DFT results

With r²SCAN, we obtain for Mo₄TiV₅ (P4/mmm) an electrons per atom (filled shells, Ti 3d) of 2.9, a band centre from the Fermi level (filled shells, Ti 3d) of -1.23 eV, an electrons per atom (filled shells, V 3d) of 3.9, a band centre from the Fermi level (filled shells, V 3d) of -1.54 eV, an electrons per atom (filled shells, Mo 4d) of 5.4 and a band centre from the Fermi level (filled shells, Mo 4d) of -2.16 eV.
Calculations on Cu₄LaPt (F-43m) with r²SCAN yield an electrons per atom (filled shells, Cu 3d) of 9.7 and a band centre from the Fermi level (filled shells, Cu 3d) of -3.11 eV.
Calculations on Gd₂O₅PdRa (P4/mbm) with r²SCAN yield an electrons per atom (filled shells, Gd 5d) of 1.2, a band centre from the valence band top (filled shells, Gd 5d) of -2.89 eV, an electrons per atom (filled shells, Gd 4f) of 7.1, a band centre from the valence band top (filled shells, Gd 4f) of -3.02 eV, an electrons per atom (filled shells, Pd 4d) of 8.6 and a band centre from the valence band top (filled shells, Pd 4d) of -2.35 eV.
With r²SCAN, we obtain for AgAsPtS₂ (Cmc2₁) an electrons per atom (filled shells, As 4p) of 3.2, a band centre from the valence band top (filled shells, As 4p) of -4.84 eV, an electrons per atom (filled shells, S 3p) of 4.6 and a band centre from the valence band top (filled shells, S 3p) of -3.74 eV.
Calculations on RhSrZn (Pnma) with r²SCAN yield an electrons per atom (filled shells, Rh 4d) of 9.0, a band centre from the Fermi level (filled shells, Rh 4d) of -1.57 eV, an electrons per atom (filled shells, Zn 3d) of 10 and a band centre from the Fermi level (filled shells, Zn 3d) of -6.93 eV.
With r²SCAN, we obtain for MnNi₂Ta (P4/mmm) an electrons per atom (filled shells, Ta 5d) of 4.2, a band centre from the Fermi level (filled shells, Ta 5d) of -3.28 eV, an electrons per atom (filled shells, Mn 3d) of 5.8, a band centre from the Fermi level (filled shells, Mn 3d) of -2.44 eV, an electrons per atom (filled shells, Ni 3d) of 8.8 and a band centre from the Fermi level (filled shells, Ni 3d) of -2.53 eV.
Calculations on AlIr₂LaSc (I-4m2) with r²SCAN yield an electrons per atom (filled shells, Ir 5d) of 8.1, a band centre from the Fermi level (filled shells, Ir 5d) of -2.78 eV, an electrons per atom (filled shells, Al 3p) of 2.1 and a band centre from the Fermi level (filled shells, Al 3p) of -3.21 eV.
Calculations on christelite (Cu₂Zn₃(SO₄)₂(OH)₆·4H₂O) with r²SCAN+U yield an electrons per atom (filled shells, S 3p) of 1.2, a band centre from the valence band top (filled shells, S 3p) of -6.56 eV, an electrons per atom (filled shells, O 2p) of 5.1 and a band centre from the valence band top (filled shells, O 2p) of -3.82 eV.
With r²SCAN+rVV10, we obtain for AuKPTe₃ (C2/m) an electrons per atom (filled shells, K 3p) of 6.0, a band centre from the valence band top (filled shells, K 3p) of -14.27 eV, an electrons per atom (filled shells, Au 5d) of 9.7, a band centre from the valence band top (filled shells, Au 5d) of -3.57 eV, an electrons per atom (filled shells, P 3p) of 3.3 and a band centre from the valence band top (filled shells, P 3p) of -5.59 eV.
Calculations on Cu₄Mo (I4/mmm) with r²SCAN yield an electrons per atom (filled shells, Mo 4d) of 5.4, a band centre from the Fermi level (filled shells, Mo 4d) of -2.78 eV, an electrons per atom (filled shells, Cu 3d) of 9.8 and a band centre from the Fermi level (filled shells, Cu 3d) of -3.12 eV.
With r²SCAN+rVV10, we obtain for C₁₀H₂₀MgO₁₂ (P-1) an electrons per atom (filled shells, H 1s) of 0.5, a band centre from the valence band top (filled shells, H 1s) of -7.21 eV, an electrons per atom (filled shells, C 2p) of 2.5, a band centre from the valence band top (filled shells, C 2p) of -5.67 eV, an electrons per atom (filled shells, O 2p) of 4.8 and a band centre from the valence band top (filled shells, O 2p) of -4.92 eV.
With r²SCAN, we obtain for BEuNi₄ (P6/mmm) an electrons per atom (filled shells, B 2p) of 2.6 and a band centre from the Fermi level (filled shells, B 2p) of -4.25 eV.